## La3InAl2H18 (P-3), temperature: 300, bands: hse06, carriers: holes, doping: 19
AMSET without the carriers' screening of phonons (r²SCAN's bands fitted to HSE06's, with spin-orbit coupling) results
relative contribution of polar optical phonons to hole scattering in the pure crystal at 300 K: 75 %
polar optical phonon scattering rate of holes in the pure crystal at 300 K: 22.0 per ps
S (AMSET, p = 10¹⁹ cm⁻³, T = 300 K): 424 uV/K